Calculated properties

| Formula | Theory | Result |
|---|---|---|
| Pnma TiSi(001) on R-3m Bi2GeTe4(0001) | r2SCAN+rVV10 | shortest film–substrate distance 2.72 Å |
| hexagonal C(0001)/LiTaO3(11-20) interface | r2SCAN+rVV10 | shortest film–substrate distance 2.93 Å; interface dipole -0.38 eV |
| TaC(100)/BaMg2P2(0001) interface | r2SCAN+rVV10 | shortest film–substrate distance 2.34 Å; interface dipole 0.41 eV |
| LaTe(100)/AlN(10-10) interface | r2SCAN+rVV10 | shortest film–substrate distance 2.60 Å; interface dipole -0.51 eV |